According to r²SCAN+rVV10, Co(0001) on top of PbO(001) (remark: this method failed a lab check: a work of adhesion's change between two substrates) has a work of separation of 0.90 J/m2, a metal–substrate work of adhesion W_a (not exceeding 2σ_metal) of 0.90 J/m2 and a contact angle θ of 130 degrees.

At the r²SCAN+rVV10 level, amorphous Si25.8P6.5O67.7 (remark: a learned potential made the glass) shows a dens. of 2.30 g/cm³.

At the DFT-r2SCAN level, the 119Sn Mössbauer spectrum of NASICON-type NaSn2(PO4)3 (space group R-3c, #167) shows a δ_IS (Sn, rel. to CaSnO3 or SnO2) of -0.36 mm/s, a quadrupole splitting ΔE_Q of Sn of 0.02 mm/s, an electric field gradient V_zz at Sn of -0.30 ×10²¹ V/m² and a tin electric field gradient (EFG) asymmetry parameter of 0.00.

According to r²SCAN+rVV10, Y4AuBiSe2 (space group P2/m, #10) has an electric field gradient V_zz at Bi of 10.3 ×10²¹ V/m², an unsigned quadrupole coupling constant (QCC) of Bi of 105 MHz and a highest nuclear quadrupole resonance frequency of bismuth of 17.3 MHz.

According to DFT-r2SCAN, Y2ScRhAl3Si2 (space group Amm2) has an average Bader volume of Y of 15.2 Å³, an average Bader volume of Sc of 11.7 Å³, an average Bader volume of Rh of 32.6 Å³, an average Bader volume of Al of 10.8 Å³ and an average Bader volume of Si of 29.7 Å³.

At the DFT-r2SCAN level, CdHg3Zn2S6 (space group P3m1) shows a softest optical mode frequency at q = 0 (negative if unstable) of 17.61 cm⁻¹, an isotropic average of the lattice thermal conductivity tensor at room temperature of 1.073 W/(m·K), a κ_ph(300 K) perpendicular to the c axis of 1.319 W/(m·K) and a κ_l,avg (300 K, no isotope scattering) of 1.084 W/(m·K).

According to DFT-r2SCAN, Sc2IrGe (space group P21/m, #11) has a formation enthalpy of -0.95 eV atom⁻¹.

At the DFT-r2SCAN level, K4La3PuO8 (space group R-3m, #166) shows a Pu spin moment magnitude (with SOC) of 4.23 Bohr magnetons and a total spin moment M_spin with spin–orbit coupling (SOC) of 4.85 μB per formula unit.

According to DFT-r2SCAN, PtPdGeSi (space group Pm, #6) (+2% uniaxial strain along [001]) has a DOS near E_F (about ±0.2 eV) of 0.261 states/eV per atom, an elastic strain energy of 2.814 meV atom⁻¹ and a uniaxial normal stress (compression negative) of 2.790 GPa.

According to DFT-r2SCAN, SrVRuAs2 (space group I-4m2, #119) has a single-crystal elastic constant C11 of 117 GPa, a single-crystal elastic constant C12 of 54.0 GPa, a single-crystal elastic constant C13 of 63.7 GPa, a single-crystal elastic constant C33 of 96.8 GPa, a single-crystal elastic constant C44 of 21.5 GPa and a single-crystal elastic constant C66 of 34.6 GPa.

According to PBE0, Li2BaSrAs2 (space group P-3m1) (on the lattice of Li2BaSrP2) has a theoretical E_gap of 2.17 eV.

According to PET-OMat-S (machine-learned potential), Fe3Co3Ni2 (space group P2/m, #10) (1 + 1 superlattice) has a compression modulus of 169 GPa.

According to DFT-HSE06, Zr5Ru3 (space group P4/mmm, #123) has a volume of 18.5 Å³/atom.

At the DFT-r2SCAN level, SrAg(SeO3)2 (space group C2/c, #15) (at 600 K) shows a lattice thermal conductivity of 1.2 W/(m·K), an isotope-pure lattice thermal conductivity (LTC) of 1.2 W/(m·K), a lattice thermal conductivity including grain-boundary scattering (100 nm grains) of 1.1 W/(m·K), a lattice thermal diffusivity α_L of 0.52 mm²/s, a constant-volume heat capacity of 2.35 MJ/(m³ K) and a heat-capacity-weighted anharmonic linewidth (% of frequency) of 7.5.

According to DFT-r2SCAN, MgSc3CrZr3N8 (space group P2/m, #10) (remark: the magnetic order is undecided) has a net magnetic moment μ of 0.00 μB/atom.

According to r²SCAN+U and HSE06, gadolinium chromate(V) (space group I4122, #98) (remark: signs depend on the cell's orientation) has a piezoelectric modulus e14 of -0.15 C m⁻².